Calculations on Ca2ScTaO6 (space group P4/mmm) with DFT (PBEsol) yield a volume of the conventional unit cell (Z = 1) of 128.1 Å³ and a volume per atom of 12.81 Å³.

Calculations on Mg<sub>3</sub>Hf<sub>2</sub>ZrPd<sub>6</sub> (space group Immm, no. 71) with HISS yield a cell volume (Z = 2) of 410.9 Å³.